First-principles data

InGaZnO4 (#10), H_i–H_i pair, alloy with ordered site occupancy
functional: HSE06
association energy (Fermi energy at the valence band edge, positive means attraction): -0.26 eV
association energy (Fermi energy at mid-gap, positive means attraction): -0.26 eV
association energy (Fermi energy at the conduction band edge, positive means attraction): -0.26 eV
association energy (neutral pair from neutral constituents, positive means attraction): -0.26 eV